Calculated properties

r²SCAN+rVV10 run on Cl6 In1 Sr1 Tl1 [P-31c] finished: mean electron effective mass = 1.90 m_e
HSE run on alpha-samarium(III) sulfide, spin polarisation off finished: density = 5.79 g/cm³; vs experiment: Sm2S3 (type A, Pnma): density 5.87 g/cm³
HSE run on Nb5 V1 [C2/m] finished: lowest optical phonon at the zone centre (negative if imaginary) = 127.4 cm⁻¹
r²SCAN+rVV10 run on K2Sb2Te3Se [P1] finished: computed least direct gap with spin-orbit coupling = 1.03 eV
HSE run on Cs1 H3 Mg1 [R-3m], Sr_{Cs}, Wyckoff position 6c at (0, 0, 0.21) (remark: further charges may be stable) finished: transition level above valence band (+1/0) = 3.59 eV, transition level below conduction band (+1/0) = 0.09 eV
r²SCAN run on La3 Sc2 Sn3 [P6_3/mcm] finished: states at Fermi level with spin-orbit coupling = 0.58 per eV per atom
HSE run on Br2 Cl1 V1 [Ama2] finished: largest spin moment on one atom = 1.862 μB
r²SCAN run on Hf3Rh2CuGaAl2 [Amm2] finished: nearest neighbours (Cu–Al) = 2.49 Å, nearest neighbours (Cu–Ga) = 2.50 Å, nearest neighbours (Rh–Al) = 2.68 Å, nearest neighbours (Hf–Rh) = 2.74 Å
r²SCAN run on Y11Ni4Al9 [Cmmm] finished: states at the Fermi level = 0.46 per eV per atom
r²SCAN run on Ca3 Cu1 Ge2 [Pnma] finished: plasma frequency = 2.09 eV, rms Fermi velocity = 2.54 ×10⁵ m/s, resistivity times mean free path = 33.6 ×10⁻¹⁶ Ω m², lowest plasma frequency = 1.16 eV, highest plasma frequency = 3.19 eV, resistivity times mean free path along best axis = 16.6 ×10⁻¹⁶ Ω m²
r²SCAN run on Co8 Ge1 [I4/mmm] finished: interband ε2 (0.5 eV) = 107, interband ε2 (0.75 eV) = 59, interband ε2 (1 eV) = 49, interband ε2 (1.25 eV) = 36, interband ε2 (1.5 eV) = 29, interband ε2 (2 eV) = 23
r²SCAN+U shifted to the HSE06 gap run on Br6 Ce1 Mg1 Rb1 [P-31c] finished: refractive index at long wavelengths = 1.61, electronic permittivity = 2.61, refractive index at 589 nm = 1.63, birefringence at long wavelengths = 0.023, birefringence at 589 nm = 0.025, Abbe number = 50